ScIr5 (space group Cmmm) | DFT (r2SCAN) | interband ε_2 at 0.5 eV: 96 | interband ε_2 at 0.75 eV: 65 | interband ε_2 at 1 eV: 55 | interband ε_2 at 1.25 eV: 47 | interband ε_2 at 1.5 eV: 42 | interband ε_2 at 2 eV: 40
hexagonal NdZnIn (space group P6_3/mmc, no. 194) | DFT (r2SCAN) | interband ε_2 at 0.5 eV: 89 | interband ε_2 at 0.75 eV: 22 | interband ε_2 at 1 eV: 20 | interband ε_2 at 1.25 eV: 26 | interband ε_2 at 1.5 eV: 19 | interband ε_2 at 2 eV: 12
Ba2Pt4AuIn3 (space group P-4m2) | DFT (r2SCAN) | interband ε_2 at 3 eV: 8.9 | interband ε_2 at 5 eV: 5.0
In3Ga5 (space group P4/mmm) | DFT (r2SCAN) | interband ε_2 at 3 eV: 4.7 | interband ε_2 at 5 eV: 0.85